crystal; space group; functional; remark; result
HfCo6Ga5; Cmmm; PBEsol; other calculations of this phase find no net moment; net moment 1.33 μB/formula unit
K2GeBr6; P-3m1; rev-vdW-DF2; -; net magnetic moment 0.00 μB per formula unit
Rb2ThIrO6; P63mc; r2SCAN; the magnetic order is undecided; magnetic moment 0.00 μB per formula unit
VS; P63mc; vdW-DF-cx; other calculations of this phase find no net moment; magnetic moment 2.92 μB/formula unit
CuNiF5; C2; r2SCAN+U; -; net magnetic moment 4.00 μB/formula unit
AgPd(BF4)2; C2/m; r2SCAN; -; magnetic moment per formula unit 1.00 μB
Sr3Pt2Sb2Cl2; R-3m; r2SCAN+rVV10; -; magnetic moment 0.00 μB/formula unit
Cu2SnSiO6; Pmm2; HSE06; not the ground state; net moment 2.0 μB/formula unit